With B3LYP, we obtain for zinc-blende InAs (F-43m) a volume of the conventional unit cell of 239.5 Å³ and a number of formula units Z of 4. With r2SCAN+rVV10, we obtain for R-niobium pentoxide a unit cell volume (14 atoms) of 194.9 Å³. With PBEsol, we obtain for HfTiV2O8 (Cm, #8) a volume of the unit cell of 282.7 Å³ and a number of formula units Z of 2. With r²SCAN, we obtain for Be2TiO4 (Cmmm, #65) a volume of the unit cell (Z = 2) of 116.5 Å³. Calculations on sodium titanium phosphate (NaTi2(PO4)3) (R-3c, #167) with r²SCAN yield a unit cell volume (hexagonal axes, 108 atoms) of 1373 Å³. Calculations on PtPdSi (P3m1) with PBE yield a unit cell volume (Z = 2) of 93.34 Å³. With r²SCAN, we obtain for La4RuCuAu2 (Pmm2) a unit cell volume (Z = 1) of 209.6 Å³. With PBEsol, we obtain for manganese aluminum boride MAB phase a unit-cell volume of 88.30 Å³ and a number of atoms in the cell of 10.